DFT results

We ran r2SCAN+U fit to orders on cubic TiV₂O₄ (Fd3̄m, no. 227) (transition: Néel) and found that its Curie–Weiss temperature ΘCW from exchange parameters fitted to magnetic orderings is -1216 K and its magnon bandwidth W from a fit to the energies of magnetic configurations is 134 meV.